DFT results

monoclinic strontium tellurite [P2₁/c]; DFT-HSE06; calculated E_g 4.99 eV
Ba4Ta2WO12 [R-3m]; DFT-HSE06; calculated E_g 3.96 eV
orthorhombic Cs₅TaS₄Cl₂ [Pmmn]; DFT-HSE06; calculated E_g 3.79 eV
orthorhombic ordered HfBr₀.₅Cl₂.₅ [Amm2]; HSE06+D3; calculated E_g 0.88 eV